r²SCAN, with independent particles gives NiSi<sub>2</sub> in Fm-3m a film's extinction coefficient k at 193 nm of 2.75, a film's refractive index n at 193 nm of 1.95 and a thickness for an optical density of 3 at 193 nm of 38 nm.
r²SCAN+rVV10, with independent particles predicts that Sc<sub>3</sub>SbTe<sub>3</sub> in I4<sub>1</sub>32 has a film's extinction coefficient k at 193 nm of 1.61 and a film's refractive index n at 193 nm of 1.63.
r²SCAN with the gap of HSE06, with independent particles predicts that Ba2UAs3 in C2/m has a film's extinction coefficient k at 193 nm of 1.84 and a film's refractive index n at 193 nm of 2.07.
r²SCAN with the gap of HSE06, with independent particles gives Y<sub>2</sub>Ag<sub>7</sub>O<sub>2</sub>IBr<sub>7</sub>Cl in I4mm a film's extinction coefficient k at 193 nm of 1.08 and a film's refractive index n at 193 nm of 2.10.
r²SCAN+U with the gap of HSE06, with independent particles predicts that TiTaVO<sub>6</sub> in P4<sub>2</sub>nm has a film's extinction coefficient k at 193 nm of 1.09 and a film's refractive index n at 193 nm of 2.37.
r²SCAN+rVV10 with the gap of HSE06, with independent particles gives chalcopyrite LiAlTe<sub>2</sub> a film's extinction coefficient k at 193 nm of 2.24 and a film's refractive index n at 193 nm of 2.09.